With PW91, we obtain for AlCo2Mo (space group #123) a unit cell volume (4 atoms) of 50.42 Å³ and a volume per atom of 12.60 Å³.
Calculations on AsB2In2N2Sb (space group #8) with r²SCAN yield a unit cell volume (Z = 2) of 257.7 Å³ and a volume per atom of 16.11 Å³.
With r2SCAN+rVV10, we obtain for SiSe2 (space group P6322) a unit cell volume of 401.7 Å³ and a number of formula units Z of 4.
With GGA-PBEsol, we obtain for BaCaF2Br2 (space group R3m) a unit cell volume (hexagonal axes) of 461.0 Å³ and a number of atoms in the cell of 18.
Calculations on AuV6Zn (space group #200) with GGA-PBEsol yield a unit cell volume (8 atoms) of 107.9 Å³.
Calculations on Cu4NbTi4W3 (space group #25) with r²SCAN yield a unit cell volume of 177.5 Å³, a number of atoms in the cell of 12 and a volume per atom of 14.79 Å³.
Calculations on BeCdClN (space group #156) with GGA-PBEsol yield a unit cell volume of 68.74 Å³ and a number of formula units Z of 1.
With PET-OMAD-S (machine-learned potential), we obtain for Cd2TeSe (space group Cm) a unit cell volume of 497.6 Å³ and a number of formula units Z of 4.